DFT results

Within r2SCAN+rVV10, AsSc₅Se₅ (C2/m) is found to have a unit-cell volume (Z = 2) of 477.0 Å³. ordered In₀.₅Al₀.₅P (P4̄m2) was studied in r2SCAN+rVV10, where its unit-cell volume equals 91.12 Å³ and its number of atoms in the cell equals 4. Within HISS, Lu₂P₃Zr (I4/mmm) is found to have a unit-cell volume of 238.8 Å³, a number of formula units Z of 2 and a volume per atom of 19.90 Å³. Within r2SCAN, ZnH₂ (zinc dihydride) (I4̄2d) is found to have a unit-cell volume (12 atoms) of 143.6 Å³. antiperovskite Ca3BiN (Pm-3m) was studied in r2SCAN, where its unit-cell volume (5 atoms) equals 116.6 Å³. Cr₂Mg₃O₈Re (P4̄m2) was studied in r2SCAN, where its unit-cell volume equals 141.1 Å³, its number of atoms in the cell equals 14 and its volume per atom equals 10.08 Å³. Within PET-MAD-S 1.6+D3(BJ) (machine-learned potential), AlN (aluminium nitride) (P6̄m2) is found to have a unit-cell volume of 17.04 Å³ and a number of formula units Z of 1. Within r2SCAN+rVV10, Cl₆H₄NOs (P1̄) is found to have a unit-cell volume of 404.9 Å³ and a number of formula units Z of 2.